First-principles data

Crystal; Space group; Functional; Remark; Result
TaWSi4; Cmmm; r²SCAN; -; "cell volume V 167.2 Å³; number of formula units Z 2"
Mg1 Nb2 O6; #14; r²SCAN; -; "cell volume V 215.3 Å³; number of formula units Z 2"
KCuNbN2; P-4m2; PET-OMat-S (machine-learned potential); -; cell volume V (5 atoms) 87.62 Å³
O7 Pb1 Rb2 Ta2; #42; r²SCAN; -; "cell volume V 732.0 Å³; number of formula units Z 4; volume per atom 15.25 Å³"
Mn1 Ni6 Zn1; #123; r²SCAN; -; "cell volume V (8 atoms) 88.66 Å³; volume per atom 11.08 Å³"
Cs1 I2 O6 Rb1; #6; GGA-PBEsol; -; "cell volume V 187.0 Å³; number of formula units Z 1; volume per atom 18.70 Å³"
H2 Mg2 P1 Ra2 Sb1; #6; r²SCAN; -; "cell volume V 201.3 Å³; number of formula units Z 1"
Ca1 N2; #139; r²SCAN; -; "cell volume V 76.42 Å³; number of atoms in the cell 6"
Ag3 Ga1 O5 Sn1; #14; r2SCAN+rVV10; -; "cell volume V 1059 Å³; number of atoms in the cell 80"
Al1 N2 Sc1; #160; GGA-PBE; -; "cell volume V (hexagonal axes) 151.8 Å³; number of formula units Z 3"
SrPdP6; C2/m; r²SCAN; -; "cell volume V 346.5 Å³; number of formula units Z 2; volume per atom 21.66 Å³"
As5 Ga3 In3 P1; #1; r²SCAN; -; cell volume V (Z = 1) 300.2 Å³
Al2 Am1 O6 Pu1; #8; r²SCAN; -; "cell volume V 211.0 Å³; number of formula units Z 2; volume per atom 10.55 Å³"
TiPt8; I4/mmm; SevenNet-0 (machine-learned potential); -; cell volume V (18 atoms) 279.8 Å³
CsKPdSe2; Imm2; GGA-PBEsol; -; cell volume V (Z = 2) 292.0 Å³
Mg1 Po1; #216; r2SCAN+rVV10; -; cell volume V (Z = 4) 290.9 Å³
FeB-type MnB; Pnma; GGA-PBEsol; -; "cell volume V (Z = 4) 65.78 Å³; volume per atom 8.223 Å³"
ZrMoZn6; P4/mmm; r2SCAN+rVV10; -; "cell volume V 121.9 Å³; number of formula units Z 1"
Ba1 O3 Pb1; #160; LDA; -; cell volume V (hexagonal axes, Z = 3) 228.4 Å³
Sb3 Sc1 Se2 Te4; #160; BEEF-vdW; -; "cell volume V (hexagonal axes) 959.0 Å³; number of atoms in the cell 30; volume per atom 31.97 Å³"
Al1 Cu6 Pt1; #166; SevenNet-l3i5 (machine-learned potential); -; "cell volume V (hexagonal axes) 302.9 Å³; number of formula units Z 3; volume per atom 12.62 Å³"
C54 TiSi₂; -; MACE-MPA-0 (machine-learned potential); -; cell volume V (Z = 8) 335.9 Å³
Sc2YAlO6; P-6m2; GGA-PBEsol; -; "cell volume V 121.5 Å³; number of formula units Z 1; volume per atom 12.15 Å³"
Cu1 P1 S3; #12; LDA; doubtful: it relaxed to a cell whose proportions differ from the given one's by over 8%; "cell volume V (20 atoms) 357.5 Å³; volume per atom 17.88 Å³"
KMgBe3F9; P-6c2; r2SCAN0; -; cell volume V (28 atoms) 348.0 Å³
ZnRhO3; R-3; r²SCAN; -; "cell volume V (hexagonal axes) 316.2 Å³; number of formula units Z 6"
Ce1 Co2 P2; #139; GGA-PBEsol; doubtful; "cell volume V (10 atoms) 138.4 Å³; volume per atom 13.84 Å³"
Al1 B1 Ga2 N4; #156; MACE-MPA-0 (machine-learned potential); -; "cell volume V (Z = 1) 79.77 Å³; volume per atom 9.971 Å³"
F2 Fe2 O8 S1 Te1; #5; SevenNet-0 (machine-learned potential); not the ground state; "cell volume V 379.1 Å³; number of atoms in the cell 28"
C2 Ca1 Si2; #166; HSE; -; "cell volume V (hexagonal axes, Z = 3) 188.8 Å³; volume per atom 12.59 Å³"
PdNiGeSi; Pmn21; r²SCAN; -; "cell volume V 112.7 Å³; number of formula units Z 2"
Re3 Si1; #223; GGA-PBEsol; -; "cell volume V 112.6 Å³; number of formula units Z 2"